Calculated properties

CaCu3Cr2Sb2O12 (space group Pn-3)
functional: r²SCAN
spin-wave stiffness: 359 meV Å²